Formula & Symmetry & Functional & Result \\
\hline
LiCu & R-3m & PET-MAD-S 1.6 (machine-learned potential) & unit cell volume (hexagonal axes) 72.78 Å³; number of formula units Z 3 \\
Sc$_3$RhCu$_2$Al$_3$ & P-62m & PBEsol & unit cell volume (Z = 1) 149.1 Å³ \\
SrAg & R-3m & vdW-DF3-opt2 & unit cell volume (hexagonal axes) 425.2 Å³; number of atoms in the cell 12 \\
Mg$_2$IrCu$_3$ & R-3m & HISS & unit cell volume (hexagonal axes) 265.0 Å³; number of atoms in the cell 18 \\
InGaAlN$_3$ & P2$_1$ & PET-OMat-S (machine-learned potential) & unit cell volume 151.0 Å³; number of formula units Z 2; volume per atom 12.59 Å³ \\
Co$_4$AlIn$_2$Ge & Pmmm & r²SCAN+rVV10 & unit cell volume (Z = 1) 106.2 Å³ \\
Sr$_2$PbSnO$_6$ & Fm-3m & MACE-MPA-0 (machine-learned potential) & unit cell volume 593.7 Å³; number of atoms in the cell 40 \\
C15 ZrZn2 & Fd-3m & RPBE & unit cell volume 417.6 Å³; number of atoms in the cell 24 \\
Cd$_2$Ga$_2$O$_5$ & R3m & SevenNet-l3i5 (machine-learned potential) & unit cell volume (hexagonal axes) 355.3 Å³; number of atoms in the cell 27; volume per atom 13.16 Å³ \\
elpasolite Cs$_2$KAlF$_6$ & Fm-3m & LDA & unit cell volume (40 atoms) 642.7 Å³ \\
Zn4CdSSe2Te2 & Cm & PET-OMat-S (machine-learned potential) & unit cell volume 527.3 Å³; number of formula units Z 2 \\
cubic thallous iodide & - & PBE+D3 & unit cell volume 73.66 Å³; number of formula units Z 1 \\
K$_2$OsO$_2$BrCl$_3$ & Fmm2 & MS0 & unit cell volume (Z = 4) 902.3 Å³; volume per atom 25.07 Å³ \\
Al$_3$PSb$_2$ & P3m1 & TPSS & unit cell volume (6 atoms) 159.8 Å³; volume per atom 26.63 Å³ \\
PrRu4P12 & Im-3 & revPBE & unit cell volume (34 atoms) 538.2 Å³; volume per atom 15.83 Å³ \\
BaPdSnSi2 & I4mm & PBEsol & unit cell volume 217.6 Å³; number of formula units Z 2; volume per atom 21.76 Å³ \\
MoO3 & P63 & PBEsol & unit cell volume (8 atoms) 97.08 Å³ \\
InGaSeTe & P-6m2 & r²SCAN+rVV10 & unit cell volume 240.1 Å³; number of atoms in the cell 8 \\
Cd$_8$Se$_2$Te$_3$S$_3$ & Pm & MACE-MPA-0 (machine-learned potential) & unit cell volume 493.9 Å³; number of formula units Z 1 \\
CaLaYAg & P4mm & PBEsol & unit cell volume 117.5 Å³; number of formula units Z 1 \\
PbTi2SnO6 & P4/mmm & PBE & unit cell volume 124.4 Å³; number of atoms in the cell 10 \\
Ca2Ni2Al & C2/c & r2SCAN & unit cell volume (Z = 4) 389.4 Å³ \\
Mg$_2$AuSn & P4/mmm & r2SCAN & unit cell volume (4 atoms) 82.06 Å³ \\
TiGe$_3$O$_8$ & C2/m & r2SCAN & unit cell volume 230.3 Å³; number of formula units Z 2 \\
YSbSe$_4$ & Cc & r²SCAN+rVV10 & unit cell volume 648.0 Å³; number of formula units Z 4; volume per atom 27.00 Å³ \\
LaH2I & P-3m1 & rVV10 & unit cell volume 168.9 Å³; number of formula units Z 2 \\
Co2PtPd & P4/mmm & PBEsol & unit cell volume 102.6 Å³; number of formula units Z 2 \\
K$_2$TlGaSe$_6$ & Cm & PET-OMat-S (machine-learned potential) & unit cell volume 617.0 Å³; number of atoms in the cell 20 \\
TaNbC & P3m1 & PBE & unit cell volume (3 atoms) 41.99 Å³ \\
Sc$_2$ZrO & Cmmm & r2SCAN & unit cell volume (Z = 2) 141.0 Å³ \\
lithium magnesium germanate & Pmn2$_1$ & r2SCAN & unit cell volume (16 atoms) 171.7 Å³ \\
V$_2$CrW & Imm2 & r2SCAN & unit cell volume 107.4 Å³; number of atoms in the cell 8 \\